{"formula": "In2SbSe2", "sg": "C2/m", "xc": "r2SCAN+rVV10", "unit cell volume (20 atoms) [Å³]": 564.8}
{"formula": "LiAuGe", "sg": "P63/mmc", "xc": "PBEsol", "conventional cell volume (Z = 2) [Å³]": 97.63}
{"formula": "CuNi2Si", "sg": "No. 123", "xc": "r2SCAN", "volume of the unit cell [Å³]": 42.98, "number of formula units Z": 1}
{"formula": "Na2AgBi", "sg": "No. 63", "xc": "HISS", "cell volume [Å³]": 448.3, "number of atoms in the cell": 16}